{"compound": "PdPt4MgSb", "space_group": "P4/mmm", "method": "r2SCAN", "cell volume (Z = 1) [Å³]": 118.4}
{"compound": "cubic CsGeI3", "method": "AM05", "cell volume [Å³]": 205.7, "number of formula units Z": 1}